IrRu7 (space group Fm-3m, No. 225)
functional: DFT (PBEsol)
conventional cell volume (Z = 4): 430.1 Å³

LaScO3 (space group P-6m2)
functional: MS2
volume of the conventional unit cell (5 atoms): 92.94 Å³

Ho3ScS6 (space group R3)
functional: r2SCAN+rVV10
volume of the unit cell (hexagonal axes): 710.4 Å³
number of formula units Z: 3

PtRhNiAl3 (space group I4/mmm, No. 139)
functional: hybrid DFT (HSE06)
unit cell volume: 313.3 Å³
number of formula units Z: 4